DFT results

spin-polarised G0W0 from r2SCAN (with PBEsol+U's spin-orbit coupling added) gives MnMgP2O6 (P312, #149) (start: r²SCAN) a fundamental gap from one-shot GW on top of r2SCAN with SOC included of 7.03 eV, an energy separation between spin-up and spin-down conduction band minima from single-shot GW on r2SCAN with SOC of 0.00 eV and an E(lowest empty d) − E_CBM (G₀W₀/r²SCAN + SOC) of 0.00 eV. spin-polarised G0W0 from r2SCAN (with PBEsol+U's spin-orbit coupling added) predicts that CaMnC2O6 (R-3, #148) (start: r²SCAN) has a fundamental gap from one-shot GW on top of r2SCAN with SOC included of 6.75 eV, an energy separation between spin-up and spin-down conduction band minima from single-shot GW on r2SCAN with SOC of 0.00 eV and an E(lowest empty d) − E_CBM (G₀W₀/r²SCAN + SOC) of 0.00 eV. spin-polarised G0W0 from r2SCAN (with PBEsol+U's spin-orbit coupling added) gives 2H-barium manganite (P6_3/mmc, #194) (start: r²SCAN) a fundamental gap from one-shot GW on top of r2SCAN with SOC included of 3.93 eV, an energy separation between spin-up and spin-down conduction band minima from single-shot GW on r2SCAN with SOC of 0.00 eV and an E(lowest empty d) − E_CBM (G₀W₀/r²SCAN + SOC) of 0.00 eV. spin-polarised G0W0 from r2SCAN (with PBEsol+U's spin-orbit coupling added) predicts that FeCr2O4 (I41/amd) (start: r²SCAN) has a fundamental gap from one-shot GW on top of r2SCAN with SOC included of 1.53 eV, an energy separation between spin-up and spin-down conduction band minima from single-shot GW on r2SCAN with SOC of 0.04 eV and an E(lowest empty d) − E_CBM (G₀W₀/r²SCAN + SOC) of 0.00 eV.